DFT results

Formula & Space group & Theory & Largest atomic magnetic moment [Bohr magnetons] & Spontaneous magnetization [T] & E(lowest non-FM order) − E(FM) [meV per magnetic atom] \\
\hline
PuCrH8 & #126 & r²SCAN & 4.46 & 0.00 & -20 \\